DFT results

| Formula | Space group | Theory | Result |
|---|---|---|---|
| Sc3NCl3 | R-3 | r²SCAN+rVV10 | resistivity scaling figure of merit ρ0 × λ 39.5 10⁻¹⁶ Ω m²; best-axis ρλ product 26.5 10⁻¹⁶ Ω m²; current spin polarization (I_maj − I_min)/(I_maj + I_min) 0.00 % |
| RbK4Ba | P-3m1 | r2SCAN | resistivity scaling figure of merit ρ0 × λ 27.0 10⁻¹⁶ Ω m²; best-axis ρλ product 25.4 10⁻¹⁶ Ω m²; resistivity–mean free path product along the least favorable axis 31.0 10⁻¹⁶ Ω m²; current spin polarization (I_maj − I_min)/(I_maj + I_min) 0.00 % |
| Ta2AuAl3 | P63/mmc | PBEsol | resistivity scaling figure of merit ρ0 × λ 30.2 10⁻¹⁶ Ω m²; best-axis ρλ product 17.5 10⁻¹⁶ Ω m²; resistivity–mean free path product along the least favorable axis 47.4 10⁻¹⁶ Ω m²; current spin polarization (I_maj − I_min)/(I_maj + I_min) 0.00 % |